## layered antiperovskite Li7O2Br3 (No. 139), negative charge carriers (e⁻)
HSE06 with spin–orbit coupling results
maximum power factor divided by relaxation time at 300 K with a Seebeck coefficient magnitude of at least 100 μV/K: 2.7 ×10¹⁰ W/(m K² s)
maximum power factor divided by relaxation time at 600 K with a Seebeck coefficient magnitude of at least 100 μV/K: 9.0 ×10¹⁰ W/(m K² s)

## rhombohedral MgAl2Se4 (No. 166), p-type transport
HSE06 with spin–orbit coupling results
maximum power factor divided by relaxation time at 300 K with a Seebeck coefficient magnitude of at least 100 μV/K: 3.2 ×10¹⁰ W/(m K² s)

## rhombohedral RbCd4As3 (No. 166), p-type transport
r2SCAN with spin–orbit coupling results
remark: The undoped crystal's own electrons and holes change the coefficient by 10 μV/K or more up to 10¹⁹ per cm³ at 300 K, up to 10²⁰ at 600 K and up to 10²⁰ at 900 K, and the second set's often at heavier doping and lower temperature too. Those values, of which some even have their sign reversed, hang on the gap, and on giving electrons and holes the same relaxation time. r2SCAN usually makes a gap too narrow
peak relaxation-time-normalized power factor at 300 K: 4.4 ×10¹⁰ W/(m K² s)
peak relaxation-time-normalized power factor at 600 K: 14 ×10¹⁰ W/(m K² s)

## orthorhombic Zn(AsF6)F (No. 74), negative charge carriers (e⁻)
HSE06 with spin–orbit coupling results
peak relaxation-time-normalized power factor at 300 K: 3.5 ×10¹⁰ W/(m K² s)
peak relaxation-time-normalized power factor at 600 K: 9.5 ×10¹⁰ W/(m K² s)
peak relaxation-time-normalized power factor at 900 K: 17 ×10¹⁰ W/(m K² s)

## monoclinic La2ZnO4 (No. 12), p-type transport
r2SCAN with spin–orbit coupling results
peak relaxation-time-normalized power factor at 300 K: 13 ×10¹⁰ W/(m K² s)

## CdAlAsSe (R3m), holes
HSE06 with spin–orbit coupling results
peak relaxation-time-normalized power factor at 300 K: 6.7 ×10¹⁰ W/(m K² s)
peak relaxation-time-normalized power factor at 600 K: 23 ×10¹⁰ W/(m K² s)
peak relaxation-time-normalized power factor at 900 K: 47 ×10¹⁰ W/(m K² s)

## rhombohedral CaBi2Se4 (No. 166), negative charge carriers (e⁻)
r2SCAN with spin–orbit coupling results
remark: The undoped crystal's own electrons and holes change the coefficient by 10 μV/K or more up to 10¹⁸ per cm³ at 600 K and up to 10¹⁹ at 900 K, and the second set's often at heavier doping and lower temperature too. Those values hang on the gap, and on giving electrons and holes the same relaxation time. r2SCAN usually makes a gap too narrow. HSE06 gives these bands a gap of 0.58 eV
maximum power factor divided by relaxation time at 600 K with a Seebeck coefficient magnitude of at least 100 μV/K: 4.9 ×10¹⁰ W/(m K² s)

## rhombohedral Tl6TeO12 (No. 148), negative charge carriers (e⁻)
r2SCAN with spin–orbit coupling results
remark: The undoped crystal's own electrons and holes change the coefficient by 10 μV/K or more up to 10¹⁸ per cm³ at 300 K, up to 10¹⁹ at 600 K and up to 10¹⁹ at 900 K, and the second set's often at heavier doping and lower temperature too. Those values hang on the gap, and on giving electrons and holes the same relaxation time. r2SCAN usually makes a gap too narrow. HSE06 gives these bands a gap of 0.81 eV
peak relaxation-time-normalized power factor at 300 K: 1.5 ×10¹⁰ W/(m K² s)
peak relaxation-time-normalized power factor at 600 K: 3.9 ×10¹⁰ W/(m K² s)
peak relaxation-time-normalized power factor at 900 K: 6.7 ×10¹⁰ W/(m K² s)

## MgZnO2 (P3m1), electrons
r2SCAN with spin–orbit coupling results
peak relaxation-time-normalized power factor at 300 K: 2.2 ×10¹⁰ W/(m K² s)
peak relaxation-time-normalized power factor at 600 K: 6.1 ×10¹⁰ W/(m K² s)
peak relaxation-time-normalized power factor at 900 K: 11 ×10¹⁰ W/(m K² s)

## monoclinic Y4N2Te2S (No. 12), p-type transport
HSE06 with spin–orbit coupling results
peak relaxation-time-normalized power factor at 300 K: 7.9 ×10¹⁰ W/(m K² s)
peak relaxation-time-normalized power factor at 600 K: 16 ×10¹⁰ W/(m K² s)
peak relaxation-time-normalized power factor at 900 K: 27 ×10¹⁰ W/(m K² s)

## orthorhombic Cu2CdSnTe2S2 (No. 42), negative charge carriers (e⁻)
r2SCAN with spin–orbit coupling results
remark: The undoped crystal's own electrons and holes change the coefficient by 10 μV/K or more up to 10¹⁸ per cm³ at 300 K, up to 10¹⁹ at 600 K and up to 10²⁰ at 900 K, and the second set's often at heavier doping and lower temperature too. Those values hang on the gap, and on giving electrons and holes the same relaxation time. r2SCAN usually makes a gap too narrow. HSE06 gives these bands a gap of 0.53 eV
maximum power factor divided by relaxation time at 900 K with a Seebeck coefficient magnitude of at least 100 μV/K: 15 ×10¹⁰ W/(m K² s)

## rhombohedral Ga7S10 (No. 155), negative charge carriers (e⁻)
HSE06 with spin–orbit coupling results
peak relaxation-time-normalized power factor at 300 K: 12 ×10¹⁰ W/(m K² s)
peak relaxation-time-normalized power factor at 600 K: 18 ×10¹⁰ W/(m K² s)
peak relaxation-time-normalized power factor at 900 K: 21 ×10¹⁰ W/(m K² s)

## tetragonal ZrOS, negative charge carriers (e⁻)
r2SCAN with spin–orbit coupling results
peak relaxation-time-normalized power factor at 300 K: 3.1 ×10¹⁰ W/(m K² s)
peak relaxation-time-normalized power factor at 600 K: 8.5 ×10¹⁰ W/(m K² s)
peak relaxation-time-normalized power factor at 900 K: 15 ×10¹⁰ W/(m K² s)

## rhombohedral CdGa4P4S (No. 160), p-type transport
HSE06 with spin–orbit coupling results
maximum power factor divided by relaxation time at 600 K with a Seebeck coefficient magnitude of at least 100 μV/K: 15 ×10¹⁰ W/(m K² s)

## InTe-I, negative charge carriers (e⁻)
r2SCAN with spin–orbit coupling results
remark: The undoped crystal's own electrons and holes change the coefficient by 10 μV/K or more up to 10¹⁹ per cm³ at 300 K, up to 10²⁰ at 600 K and up to 10²⁰ at 900 K, and the second set's often at heavier doping and lower temperature too. Those values hang on the overlap, and on giving electrons and holes the same relaxation time. r2SCAN can close a real gap. HSE06 gives these bands a gap of 0.15 eV
peak relaxation-time-normalized power factor at 300 K: 14 ×10¹⁰ W/(m K² s)
peak relaxation-time-normalized power factor at 600 K: 40 ×10¹⁰ W/(m K² s)
peak relaxation-time-normalized power factor at 900 K: 65 ×10¹⁰ W/(m K² s)

## cubic CsK2Sb (No. 225), negative charge carriers (e⁻)
HSE06 with spin–orbit coupling results
peak relaxation-time-normalized power factor at 300 K: 7.2 ×10¹⁰ W/(m K² s)
peak relaxation-time-normalized power factor at 600 K: 23 ×10¹⁰ W/(m K² s)
peak relaxation-time-normalized power factor at 900 K: 43 ×10¹⁰ W/(m K² s)

## monoclinic Pb4TiO6 (No. 9), p-type transport
r2SCAN with spin–orbit coupling results
peak relaxation-time-normalized power factor at 300 K: 11 ×10¹⁰ W/(m K² s)

## monoclinic LiSrB3S6 (No. 9), negative charge carriers (e⁻)
r2SCAN with spin–orbit coupling results
peak relaxation-time-normalized power factor at 300 K: 7.3 ×10¹⁰ W/(m K² s)
peak relaxation-time-normalized power factor at 600 K: 6.5 ×10¹⁰ W/(m K² s)
peak relaxation-time-normalized power factor at 900 K: 6.2 ×10¹⁰ W/(m K² s)

## triclinic CaS2O7 (No. 2), negative charge carriers (e⁻)
HSE06 with spin–orbit coupling results
peak relaxation-time-normalized power factor at 300 K: 3.3 ×10¹⁰ W/(m K² s)
peak relaxation-time-normalized power factor at 600 K: 9.1 ×10¹⁰ W/(m K² s)
peak relaxation-time-normalized power factor at 900 K: 16 ×10¹⁰ W/(m K² s)

## monoclinic AgBSe2 (No. 15), negative charge carriers (e⁻)
r2SCAN with spin–orbit coupling results
peak relaxation-time-normalized power factor at 300 K: 14 ×10¹⁰ W/(m K² s)
peak relaxation-time-normalized power factor at 600 K: 39 ×10¹⁰ W/(m K² s)
peak relaxation-time-normalized power factor at 900 K: 64 ×10¹⁰ W/(m K² s)

## Cs3AlGe2O7 (C2/c), holes
HSE06 with spin–orbit coupling results
remark: The holes are so heavy that they may hop rather than move in bands, which the calculation assumes
peak relaxation-time-normalized power factor at 300 K: 3.8 ×10¹⁰ W/(m K² s)
peak relaxation-time-normalized power factor at 600 K: 3.6 ×10¹⁰ W/(m K² s)
peak relaxation-time-normalized power factor at 900 K: 3.5 ×10¹⁰ W/(m K² s)

## hexagonal LuAgSi (No. 189), negative charge carriers (e⁻)
r2SCAN with spin–orbit coupling results
remark: The undoped crystal's own electrons and holes change the coefficient by 10 μV/K or more up to 10²⁰ per cm³ at 300 K, up to 10²¹ at 600 K and up to 10²¹ at 900 K, and the second set's often at heavier doping and lower temperature too. Those values hang on the overlap, and on giving electrons and holes the same relaxation time. r2SCAN can close a real gap. HSE06 gives these bands no gap
peak relaxation-time-normalized power factor at 300 K: 1.0 ×10¹⁰ W/(m K² s)
peak relaxation-time-normalized power factor at 600 K: 2.8 ×10¹⁰ W/(m K² s)
peak relaxation-time-normalized power factor at 900 K: 5.0 ×10¹⁰ W/(m K² s)

## tetragonal Cu2GaAlSe4 (No. 82), negative charge carriers (e⁻)
r2SCAN with spin–orbit coupling results
peak relaxation-time-normalized power factor at 300 K: 1.4 ×10¹⁰ W/(m K² s)
peak relaxation-time-normalized power factor at 600 K: 6.7 ×10¹⁰ W/(m K² s)
peak relaxation-time-normalized power factor at 900 K: 15 ×10¹⁰ W/(m K² s)

## Sc2SnTe4 (C2/m), holes
r2SCAN with spin–orbit coupling results
remark: The undoped crystal's own electrons and holes change the coefficient by 10 μV/K or more up to 10¹⁹ per cm³ at 300 K, up to 10²⁰ at 600 K and up to 10²⁰ at 900 K, and the second set's often at heavier doping and lower temperature too. Those values, of which some even have their sign reversed, hang on the gap, and on giving electrons and holes the same relaxation time. r2SCAN usually makes a gap too narrow. HSE06 gives these bands a gap of 0.27 eV
maximum power factor divided by relaxation time at 300 K with a Seebeck coefficient magnitude of at least 100 μV/K: 3.3 ×10¹⁰ W/(m K² s)
maximum power factor divided by relaxation time at 600 K with a Seebeck coefficient magnitude of at least 100 μV/K: 9.5 ×10¹⁰ W/(m K² s)
maximum power factor divided by relaxation time at 900 K with a Seebeck coefficient magnitude of at least 100 μV/K: 17 ×10¹⁰ W/(m K² s)

## GaAl3O6 (P-1), electrons
r2SCAN with spin–orbit coupling results
peak relaxation-time-normalized power factor at 300 K: 2.5 ×10¹⁰ W/(m K² s)
peak relaxation-time-normalized power factor at 600 K: 7.0 ×10¹⁰ W/(m K² s)
peak relaxation-time-normalized power factor at 900 K: 13 ×10¹⁰ W/(m K² s)

## triclinic Mg2B2O5, negative charge carriers (e⁻)
r2SCAN with spin–orbit coupling results
peak relaxation-time-normalized power factor at 300 K: 3.0 ×10¹⁰ W/(m K² s)
peak relaxation-time-normalized power factor at 600 K: 8.3 ×10¹⁰ W/(m K² s)
peak relaxation-time-normalized power factor at 900 K: 15 ×10¹⁰ W/(m K² s)

## monoclinic In(TeO3)Cl (No. 14), p-type transport
HSE06 with spin–orbit coupling results
peak relaxation-time-normalized power factor at 300 K: 8.4 ×10¹⁰ W/(m K² s)
peak relaxation-time-normalized power factor at 600 K: 17 ×10¹⁰ W/(m K² s)
peak relaxation-time-normalized power factor at 900 K: 25 ×10¹⁰ W/(m K² s)

## monoclinic Y2Ag2TeSe3 (No. 8), p-type transport
HSE06 with spin–orbit coupling results
peak relaxation-time-normalized power factor at 300 K: 3.6 ×10¹⁰ W/(m K² s)
peak relaxation-time-normalized power factor at 600 K: 15 ×10¹⁰ W/(m K² s)
peak relaxation-time-normalized power factor at 900 K: 29 ×10¹⁰ W/(m K² s)

## tetragonal BaGe2P2 (No. 105), p-type transport
r2SCAN with spin–orbit coupling results
remark: The undoped crystal's own electrons and holes change the coefficient by 10 μV/K or more up to 10¹⁸ per cm³ at 900 K, and the second set's often at heavier doping and lower temperature too. Those values hang on the gap, and on giving electrons and holes the same relaxation time. r2SCAN usually makes a gap too narrow. HSE06 gives these bands a gap of 1.25 eV
maximum power factor divided by relaxation time at 300 K with a Seebeck coefficient magnitude of at least 100 μV/K: 2.3 ×10¹⁰ W/(m K² s)
maximum power factor divided by relaxation time at 600 K with a Seebeck coefficient magnitude of at least 100 μV/K: 6.5 ×10¹⁰ W/(m K² s)
maximum power factor divided by relaxation time at 900 K with a Seebeck coefficient magnitude of at least 100 μV/K: 16 ×10¹⁰ W/(m K² s)

## TaCoGe (Pnma), holes
r2SCAN with spin–orbit coupling results
remark: The undoped crystal's own electrons and holes change the coefficient by 10 μV/K or more up to 10²¹ per cm³ at 300 K, up to 10²¹ at 600 K and up to 10²¹ at 900 K, and the second set's often at heavier doping and lower temperature too. Those values, of which some even have their sign reversed, hang on the overlap, and on giving electrons and holes the same relaxation time. HSE06 gives these bands no gap
peak relaxation-time-normalized power factor at 300 K: 1.6 ×10¹⁰ W/(m K² s)
peak relaxation-time-normalized power factor at 600 K: 1.0 ×10¹⁰ W/(m K² s)
peak relaxation-time-normalized power factor at 900 K: 0.31 ×10¹⁰ W/(m K² s)

## RhAsP (P21/c), holes
HSE06 with spin–orbit coupling results
maximum power factor divided by relaxation time at 300 K with a Seebeck coefficient magnitude of at least 100 μV/K: 10 ×10¹⁰ W/(m K² s)
maximum power factor divided by relaxation time at 600 K with a Seebeck coefficient magnitude of at least 100 μV/K: 40 ×10¹⁰ W/(m K² s)

## rhombohedral AgTaWO6 (No. 146), negative charge carriers (e⁻)
r2SCAN with spin–orbit coupling results
peak relaxation-time-normalized power factor at 300 K: 30 ×10¹⁰ W/(m K² s)
peak relaxation-time-normalized power factor at 600 K: 67 ×10¹⁰ W/(m K² s)
peak relaxation-time-normalized power factor at 900 K: 98 ×10¹⁰ W/(m K² s)